Calculated properties

NaCl [R3m], in the unit cell of AgCl
functional: DFT (r2SCAN)
average electron effective mass: 0.47 m0

α-FeSi2 on Si(110), with segregated B
functional: DFT (r2SCAN)
areal energy density of the interface: 1.41 J m⁻²